Calculated properties

Q: What does SevenNet-0 (machine-learned potential) give for Pb3HgS2Se2 [R3m] (remark: without LO-TO splitting)?
A: The ω_max(Γ) is 214 cm-1.

Q: What does r²SCAN give for Hf2VMn3 [R-3m]?
A: The PDOS(EF) of hafnium 5d orbitals per eV per atom of Hf is 0.42, the PDOS(EF) of vanadium 3d orbitals per eV per atom of V is 0.30 and the PDOS(EF) of manganese 3d orbitals per eV per atom of Mn is 0.67.

Q: What does GGA-PBEsol give for Sc2TiVO6 [R3] (remark: not the ground state)?
A: The maximum local spin moment is 1.825 μB.

Task: estimate the r²SCAN result for La2HfZrPt2 [Ibam].
Answer: reflectivity (450 nm) 49 %, reflectivity (550 nm) 50 %, reflectivity (633 nm) 53 % and reflectivity (650 nm) 53 %

Q: What does r²SCAN give for Ca2Pd3Cu [R-3m]?
A: The unscreened free-carrier plasma energy ħω_p is 4.29 eV, the minimum Drude plasma frequency over polarization directions is 4.15 eV, the lowest-energy plasmon is 9.02 eV, the plasmonic figure of merit −ε′/ε″ at 633 nm is 0.29, the absorptance averaged over the solar spectrum in the opaque limit is 40 % and the luminous transmittance T_lum for a 10 nm thin film is 28 %.

Q: What does r²SCAN+rVV10 give for Pna21 MgSiN2(100) on Pm-3m SrTiO3(110)?
A: The work per unit area to separate the interface into two free surfaces is 1.97 J m⁻², the shortest interfacial contact distance is 1.66 Å and the interfacial dipole is 0.61 eV.

Q: What does TASK give for S substituting for I (2-fold site) in a sheet of PdTeI2 (12.5% S) (remark: doubtful)?
A: The work function φ is 6.0 eV.

Task: estimate the r²SCAN+rVV10 result for Sr2ZnZrSe5 [Cmc21].
Answer: electron mass parallel to the a-axis 0.21 m0, electron effective mass along c 1.1 m0 and b-axis electron effective mass 12 m0